Calculated properties

At the DFT-r2SCAN level, La2Ga3Al2 (Cmcm, no. 63) shows an ε_1 at 633 nm of -2.6 and an imaginary part of the dielectric function at 633 nm of 27.
According to r²SCAN with HSE06 band edges, a N dopant on an O site in LaZnPO (P4/nmm, no. 129) (in the growth that favours it most) has a formation energy E_f of the defect with charge 0 for a Fermi level at the top of the valence band of 1.56 eV and a formation energy E_f of the defect with charge -1 for a Fermi level at the top of the valence band of 1.58 eV.
At the r²SCAN+rVV10 level, PbBOF3 (P21/c, no. 14) shows an electron effective mass at 16° from [101] of 0.75 m_e, an electron effective mass at 15° from [10−1] of 0.87 m_e and an electron effective mass along [010] of 1.4 m_e.
According to PET-MAD-S 1.6 (machine-learned potential), HgInAt4 (I-4, no. 82) (remark: doubtful: it relaxed to a cell whose proportions differ from the given one's by over 8%) has a wavenumber of the lowest-lying optical phonon at the Brillouin zone centre (negative if imaginary) of 15.14 1/cm.
According to DFT-r2SCAN, Sc6Si2PSe3 (C2/m) has an unscreened free-carrier plasma energy ħω_p of 3.28 eV, a smallest eigenvalue of the unscreened plasma frequency tensor of 3.00 eV, a lowest plasmon energy of 17.58 eV, a fraction of incident sunlight absorbed by an opaque specimen of 59 %, a luminous transmittance of a 10 nm thick film of 39 % and a hyperbolic bandwidth of 0.00 eV.
At the r²SCAN+U level, NiPd3O4 (Pnnm, no. 58) shows a maximum local magnetic moment of 1.59 Bohr magnetons, a saturation magnetization of 0.00 T and an E(lowest non-FM order) − E(FM) of -6 meV per magnetic atom.
According to v2-sregTM, Y3AlN (Pm-3m, no. 221) has a DOS within ~0.4 eV of E_F of 0.383 states/eV per atom.
At the DFT-r2SCAN level, CsEu(SO4)2 (P-3, no. 147) shows a 3p-projected electron count per S site in the occupied bands of 1.2, a DOS-weighted average of E − E_VBM over occupied S 3p states of -6.05 eV, a 2p-projected electron count per O site in the occupied bands of 4.9 and a DOS-weighted average of E − E_VBM over occupied O 2p states of -2.71 eV.
At the DFT-HSE06 level, NaHgS (C2/m, no. 12) shows a volume of 28.2 A^3/atom.
According to r²SCAN+rVV10, In2Po5 (C2/m, no. 12) has a main component V_zz of the EFG tensor at In of -6.45 ×10²¹ V/m², a (V_xx − V_yy)/V_zz at the In site of 0.14, a magnitude of e²qQ/h at the In site of 120 MHz and a maximum indium nuclear quadrupole resonance (NQR) frequency of 20.0 MHz.
At the DFT-HSE06 level, C54 RuAl2 shows a theoretical smallest valence-to-conduction band gap at the same k-point of 1.738 eV.
At the r²SCANh level, GeTa2O6 (P1, no. 1) shows a theoretical minimum direct band gap of 3.56 eV, a theoretical density of 6.93 g/cc and a decomposition energy ΔE_d (compound minus competing phases) of 121 meV/atom.
At the r²SCAN+rVV10 level, Sr4Ga2Bi5 (P2/m, no. 10) shows a main component V_zz of the EFG tensor at Ga of 4.70 ×10²¹ V/m², a (V_xx − V_yy)/V_zz at the Ga site of 0.96, a magnitude of e²qQ/h at the Ga site of 19.4 MHz and a maximum gallium nuclear quadrupole resonance (NQR) frequency of 11.1 MHz.
At the r²SCAN+rVV10 level, the P63/mmc Tb(0001)/Pm-3m MgPd(110) interface shows an interfacial work of separation of 2.51 J/m2, a shortest distance across the interface of 2.81 Å and a work function of the film minus that of the substrate of -0.832 eV.
At the DFT-r2SCAN level, Sc5ZnGa4 (P4/mmm, no. 123) shows a L* of 80, an a* value of 0.00, a b* of 3 and a C* of 3.
At the r²SCAN with the coupling to phonons level, Ti5ON4 (I4/m) (spin-orbit: if heavy) shows a Sommerfeld coefficient γ (r2SCAN, SOC-corrected where applicable) of 14.43 mJ/(mol K²).
According to DFT-r2SCAN, HfNi4Si2 (P42/mnm, no. 136) has a 5d-projected electron count per Hf site in the occupied bands of 3.2, a barycentre of the filled part of the Hf 5d band referenced to the Fermi energy of -3.03 eV, a 3d-projected electron count per Ni site in the occupied bands of 8.9, a barycentre of the filled part of the Ni 3d band referenced to the Fermi energy of -2.31 eV, a 3p-projected electron count per Si site in the occupied bands of 3.2 and a barycentre of the filled part of the Si 3p band referenced to the Fermi energy of -4.31 eV.
According to r²SCAN+rVV10 with HSE06 band edges, P21/m Bi2In4S9(100) grown on P-421m BaTe3(001) has a ΔE_v (film relative to the substrate) of -1.06 eV.
According to r²SCAN shifted to the HSE06 gap + spin-orbit coupling, Li2PdI6 (P-31m, no. 162) has a theoretical absorption onset energy minus bandgap of 0.02 eV, a direct absorption onset at α = 10 μm⁻¹ of 1.19 eV, a 589 nm absorption coefficient due to k-conserving transitions of 33 per μm and a limiting efficiency of a 0.5-micrometre-thick solar cell based on the direct absorption spectrum of 28.0 %.
At the HSE06+D3(BJ) level, HfSnS3Se (Pm, no. 6) shows a theoretical smallest valence-to-conduction band gap at the same k-point of 1.507 eV.
At the r²SCAN+rVV10 level, an Ag(001) coating on ZnF2(100) (remark: this method failed a lab check: a work of adhesion's change between two substrates) shows an interfacial work of separation of 0.47 J/m2, a work of adhesion (capped at twice the metal surface energy) of 0.47 J/m2 and an angle of contact of 130 degrees.
At the r²SCAN+rVV10 level, Cs2HgS2 (I4/mmm, no. 139) shows a ΔH_f of -1.02 eV per atom.
At the DFT-r2SCAN level, promethium nitride (PmN) (Fm-3m, no. 225) shows a ΔH_f of -1.67 eV per atom.
According to r²SCAN+rVV10, Hf30.3Al5.3O56N8.4 glass (remark: a learned potential made the glass) has a mass per unit volume of 8.80 g/cc.
At the DFT-r2SCAN level, SrCaZnN2 (I4mm, no. 107) shows a ratio of bulk modulus to shear modulus of 1.91, a longitudinal speed of sound of 5.65 km s⁻¹, a transverse elastic wave velocity v_t of 3.14 km s⁻¹, an average sound velocity of 3.50 km s⁻¹, a Θ_D of 400 K and a κ_L,min of 0.98 W/(m·K).
At the DFT-r2SCAN level, Mo4SnGeC2 (P-6m2, no. 187) shows a Fermi-level density of states of 0.56 per eV per atom.
At the r²SCAN + spin-orbit coupling level, negative charge carriers (e⁻) in LaInOSe2 (P4/nmm, no. 129) (remark: The undoped crystal's own electrons and holes change the coefficient by 10 μV/K or more up to 10¹⁸ per cm³ at 900 K, and the second set's often at heavier doping and lower temperature too. Those values hang on the gap, and on giving electrons and holes the same relaxation time. r2SCAN usually makes a gap too narrow. HSE06 gives these bands a gap of 1.59 eV) shows a maximum S²σ/τ at 300 K for abs(S) ≥ 100 μV/K of 4.3 ×10¹⁰ W/(m K² s).
At the DFT-r2SCAN level, Pd5AgAs2 (Immm, no. 71) shows an imaginary dielectric function ε_2 (interband only) at 0.5 eV of 86, an imaginary dielectric function ε_2 (interband only) at 0.75 eV of 70, an imaginary dielectric function ε_2 (interband only) at 1 eV of 35, an imaginary dielectric function ε_2 (interband only) at 1.25 eV of 25, an imaginary dielectric function ε_2 (interband only) at 1.5 eV of 24 and an imaginary dielectric function ε_2 (interband only) at 2 eV of 15.
According to DFT-HSE06, Cs3RbCd2Br8 (P-3m1) has a theoretical minimum direct band gap of 4.68 eV, a bandgap calculated with spin–orbit coupling (SOC) of 4.51 eV and a theoretical spin-orbit-corrected direct band-gap energy of 4.51 eV.
According to DFT-r2SCAN, MgNiRh2N (P4/mmm, no. 123) has a saturation magnetization of 0.057 T and a spin polarisation at the Fermi level of 16 %.
At the DFT-r2SCAN level, SrMg5In2 (Immm, no. 71) shows a minimum magnesium–indium bond distance d_min of 2.87 Å and a minimum strontium–indium bond distance d_min of 3.46 Å.
At the DFT-r2SCAN level, Ba2MgB6O12(01-15) (R-3, no. 148) (2 O termination above O) shows a filled surface-state level above E_v of 0.93 eV, an offset of the empty surface band minimum below the bulk CBM of 0.44 eV and a mean of the two principal surface stresses (tension positive) of 0.5 N/m.